Computed values

At the r2SCAN+rVV10 level, the LaTe(100)/PbF2(110) interface (remark: this method failed a lab check: work of separation) shows an interface separation energy of 1.15 J/m².
According to DFT (PBEsol), triclinic Ca2Sn3Al (P1, No. 1) has a unit cell dimension a of 4.577 Å, a unit-cell parameter b of 6.305 Å, a c-axis lattice parameter of 6.391 Å, a D_calc of 4.932 g/cc, a ⟨dNN⟩ of 2.955 Å and an average distance from Al to its 4 nearest neighbors of 2.816 Å.
At the DFT (PBEsol) level, the (130) surface of Hf2CuN (Cmcm) shows a specific surface energy of 2.06 J/m².
According to r2SCAN+rVV10, rhombohedral RbPaBi2 (R-3m, No. 166) has a zz component of the Rb electric-field-gradient tensor in its principal axis system of -3.25 ×10²¹ V/m², a Rb-site field-gradient asymmetry parameter of 0.00, a size of the Rb NMR quadrupolar coupling CQ of 10.5 MHz, a position of the highest-frequency peak in the rubidium NQR spectrum of 5.25 MHz, a zz component of the Pa electric-field-gradient tensor in its principal axis system of 11.4 ×10²¹ V/m² and a Pa-site field-gradient asymmetry parameter of 0.00.
At the r2SCAN meta-GGA level, hexagonal La2Pd2GeAs (P-6m2, No. 187) shows a Fermi-level DOS projected onto La 5d orbitals (per eV per La atom) of 0.45, a Fermi-level DOS projected onto La 4f orbitals (per eV per La atom) of 0.067, a Fermi-level DOS projected onto Pd 4d orbitals (per eV per Pd atom) of 0.32, a Fermi-level DOS projected onto Ge 4s orbitals (per eV per Ge atom) of 0.014, a Fermi-level DOS projected onto Ge 4p orbitals (per eV per Ge atom) of 0.98 and a Fermi-level DOS projected onto As 4s orbitals (per eV per As atom) of 0.009.
At the r2SCAN+rVV10 level, rhombohedral HfP2S6 (R3, No. 146) shows a specific heat at constant volume at 298 K of 0.436 kJ/(kg K).
At the r2SCAN meta-GGA level, orthorhombic MgScGaS4 (Pnma, No. 62) shows an elastic modulus c11 of 99.6 GPa, an elastic modulus c12 of 39.2 GPa, an elastic modulus c13 of 39.8 GPa, an elastic modulus c22 of 106 GPa, an elastic modulus c23 of 39.1 GPa and an elastic modulus c33 of 146 GPa.
At the TASK level, rhombohedral KYS2 (R-3m, No. 166) (keeping the KLaS2 lattice) shows an average electron effective mass of 0.76 m0.
According to r2SCAN+U, rhombohedral MnZrO3 (R3c, No. 161) has an atomic volume of 12.2 Å3/atom.
According to r2SCAN+rVV10, tetragonal BaSnP (P4/nmm, No. 129) has a formation energy per atom of -0.88 eV per atom.
According to AK13, KInSi2O6 (C2/c) (remark: doubtful) has an orientationally averaged effective hole mass (harmonic average) of 4.051 m0.
According to r2SCAN meta-GGA, Ba6Au5Sn (Immm) has a wavelength at the reflectance minimum of 400 nm and a reflectance at the local minimum of the reflection spectrum of 22 %.